Computed values

Au2 In2 La1 (I4/mmm, tetragonal) / PBEsol / bulk resistivity at room temperature 21 μΩ·cm
Ca3PdAl3Si2 (P-62m) / r2SCAN / density of electronic states at ε_F 0.35 per eV per atom
Ge2 Se6 Sn1 (C2/m, monoclinic) / rVV10 / atomic volume 25 Å3/atom
Ba3Sn2O7 (I4/mmm), Ba vacancy, site 4e at 0 0 0.19 / r2SCAN with HSE06 band edges (remark: further charges may be stable) / number of singly occupied orbitals in the +2 charge state 0.00 / number of singly occupied orbitals in the -1 charge state 1 / number of singly occupied orbitals in the -2 charge state 0.00
Br10 Pd1 Y6 (P-1, triclinic), for T = 300 K / r2SCAN+rVV10 / κ_lat (a axis) 1.1 W/(m K) / lattice thermal conductivity κ_l in the b direction 0.91 W/(m K) / lattice thermal conductivity along [001] 0.83 W/(m K)
Mo1 Ta5 W6 (Immm, orthorhombic) / HSE06 / density of electronic states g(E) within roughly 0.4 eV on either side of the Fermi level 0.532 states/eV per atom
Li4 Nb1 O4 (I4/m, tetragonal) / r2SCAN / closest Li–O contact distance 1.92 Å / closest Nb–O contact distance 1.94 Å
W2Ga3Al4 (C2/m) / r2SCAN / interband contribution to ε_2 at 3 eV 24 / interband contribution to ε_2 at 5 eV 19
dolomite-type SrMgC2O6, +2% (0001) biaxial strain / r2SCAN+D3(BJ) / atomic volume 12 Å3/atom
Sb2 Sc1 Y2 (P4/mbm, tetragonal) / r2SCAN+rVV10 / atomic volume 26 Å3/atom
orthorhombic SrSn(010)/monoclinic SrGeO3(11-1) / r2SCAN+rVV10 (remark: this method failed a lab check: work of separation) / work of interfacial separation 0.644 J m-2
Ga1 O5 Pb1 Pu1 (C2/c, monoclinic) / r2SCAN+U / fully spin-polarised energy range at the top of the valence band 0.45 eV / opposite-spin CBM relative to the overall CBM 0.49 eV